Pb2GeSiO8 (Cmm2); PBEsol; cell volume: 267.8 Å³; number of formula units Z: 2
Au4Ge (P4/nbm); r2SCAN; cell volume: 186.6 Å³; number of atoms in the cell: 10
intermetallic Sc2IrSn (P4/mmm); PBEsol; cell volume: 76.67 Å³; number of atoms in the cell: 4; volume per atom: 19.17 Å³
Cd4SSe3 (P3m1); Stillinger-Weber (force field); cell volume (8 atoms): 215.6 Å³
LaBiOS2 (P21/m); r2SCAN+rVV10; cell volume: 228.7 Å³; number of atoms in the cell: 10
NaCl-type CaTe; r2SCAN; cell volume (Z = 4): 260.6 Å³
KAsF6 (C2/m); HSE06; cell volume: 260.2 Å³; number of atoms in the cell: 16
lanthanum silver nitride (LaAgN) (P4/nmm); PBEsol; cell volume: 107.6 Å³; number of formula units Z: 2
hafnium titanium oxide (Hf3TiO8) (P-4m2); PBEsol; cell volume: 126.9 Å³; number of atoms in the cell: 12
magnesium antimonide (MgSb2) (I4122); r2SCAN; cell volume: 375.4 Å³; number of formula units Z: 4
strontium lead tin telluride (SrPb2SnTe4) (P4/mmm); PBEsol; cell volume: 269.2 Å³; number of formula units Z: 1
AlB2-type ScZn2; MACE-MPA-0 (machine-learned potential); cell volume (Z = 1): 52.53 Å³
vanadium ruthenium oxide (VRu3O8) (Immm); r2SCAN; cell volume (24 atoms): 246.6 Å³; volume per atom: 10.28 Å³
intermetallic Ca3Ag2Al (Cmmm); BEEF-vdW; cell volume (12 atoms): 318.0 Å³
calcium cadmium antimonide (CaCdSb2) (P21/m); r2SCAN+rVV10; cell volume (8 atoms): 217.6 Å³
Pb4MgTe2SSe2 (I4mm); r2SCAN; cell volume: 602.6 Å³; number of formula units Z: 2
intermetallic RuPtAl2 (P4/mmm); r2SCAN; cell volume (4 atoms): 54.40 Å³
barium iridium hydride (Ba2IrH5) (I4mm); PBE; cell volume: 264.6 Å³; number of formula units Z: 2
magnesium zinc telluride (MgZnTe2) (P-4m2); PBEsol; cell volume: 122.0 Å³; number of formula units Z: 1
lithium mercury sulfide (Li4HgS3) (C2/m); r2SCAN; cell volume: 314.2 Å³; number of atoms in the cell: 16
intermetallic CaRh3Ga2 (P6/mmm); HISS+SOC; cell volume: 102.0 Å³; number of atoms in the cell: 6
intermetallic MgLaScPt2 (F222); PBEsol; cell volume (20 atoms): 427.0 Å³
tantalum niobium arsenide (TaNbAs4) (P1); PET-OMat-S (machine-learned potential); cell volume: 110.8 Å³; number of atoms in the cell: 6; volume per atom: 18.46 Å³
Ba4SbTe2Cl (I4/mmm); mBEEF; cell volume (Z = 2): 691.5 Å³; volume per atom: 43.22 Å³